Calculated properties

| compound | symmetry | theory | remark | result |
|---|---|---|---|---|
| MgSnSe2 | P-3m1 | PET-OMAD-S (machine-learned potential) | - | unit-cell volume 94.62 Å³; number of formula units Z 1 |
| Ag2CdGeS2Se2 | Fmm2 | r2SCAN meta-GGA | - | unit-cell volume 789.2 Å³; number of formula units Z 4 |
| Ti3Co | Immm | CHGNet 0.3.0 (machine-learned potential) | - | unit-cell volume 121.3 Å³; number of formula units Z 2 |
| Ag3AuHg2O8 | P-1 | MACE-MPA-0 (machine-learned potential) | - | unit-cell volume 191.7 Å³; number of atoms in the cell 14; volume per atom 13.69 Å³ |
| Y2Sc2Si2N | I4/mmm | DFT (PBEsol) | - | unit-cell volume 268.4 Å³; number of formula units Z 2 |
| Bi2SbSe4 | Imma | GFN1-xTB (tight binding) | doubtful: it relaxed to a cell whose proportions differ from the given one's by over 8% | unit-cell volume (Z = 4) 729.2 Å³; volume per atom 26.04 Å³ |
| CeMo2Si2C | P4/mmm | r2SCAN meta-GGA | - | unit-cell volume (6 atoms) 95.34 Å³; volume per atom 15.89 Å³ |
| SrCu2Se2 | P-3m1 | HSE06 hybrid DFT | - | unit-cell volume 107.2 Å³; number of atoms in the cell 5 |
| ZrMo2O5 | Pm-3n | r2SCAN meta-GGA | - | unit-cell volume (Z = 6) 579.8 Å³ |
| BaCaScTaO6 | F-43m | DFT (PBEsol) | - | unit-cell volume 531.5 Å³; number of formula units Z 4; volume per atom 13.29 Å³ |
| PtCd3 | Pm-3m | r2SCAN meta-GGA | - | unit-cell volume 74.00 Å³; number of atoms in the cell 4 |
| Ag2HgPbTe4 | I-42m | SevenNet-l3i5 (machine-learned potential) | - | unit-cell volume (16 atoms) 582.7 Å³; volume per atom 36.42 Å³ |
| In5N4P | R3m | MACE-MPA-0 (machine-learned potential) | - | unit-cell volume (hexagonal axes) 536.4 Å³; number of formula units Z 3; volume per atom 17.88 Å³ |
| Ra2GeO4 | I4/mmm | r2SCAN meta-GGA | - | unit-cell volume 223.3 Å³; number of formula units Z 2 |
| Zr4PN2 | Cmcm | r2SCAN meta-GGA | - | unit-cell volume (28 atoms) 420.8 Å³ |
| Ir2Al9 | P21/c | r2SCAN meta-GGA | - | unit-cell volume 354.6 Å³; number of atoms in the cell 22 |
| potassium dimolybdate (K2Mo2O7) | P-1 | r2SCAN+rVV10 | - | unit-cell volume 339.9 Å³; number of atoms in the cell 22 |
| ordered Cd0.5Hg0.5Te | I-42d | r2SCAN+D3(BJ)-ATM | - | unit-cell volume 557.7 Å³; number of atoms in the cell 16; volume per atom 34.86 Å³ |
| YAuTe2 | R-3m | r2SCAN+rVV10 | - | unit-cell volume (hexagonal axes, Z = 3) 438.7 Å³ |
| M'-yttrium tantalate | P2/c | PET-OMAD-S (machine-learned potential) | - | unit-cell volume 145.2 Å³; number of formula units Z 2; volume per atom 12.10 Å³ |
| ThSnO3 | P4/nmm | r2SCAN+rVV10 | - | unit-cell volume (10 atoms) 158.3 Å³ |
| CsNaPb2F6 | R3 | SevenNet-0 (machine-learned potential) | - | unit-cell volume (hexagonal axes) 622.6 Å³; number of formula units Z 3; volume per atom 20.75 Å³ |
| Ba2SrCaSn4O12 | I4/mmm | MACE-MPA-0+D3(BJ) (machine-learned potential) | - | unit-cell volume 555.4 Å³; number of formula units Z 2 |
| Cd2HgSTe2 | I-4m2 | r2SCAN meta-GGA | - | unit-cell volume (12 atoms) 381.0 Å³ |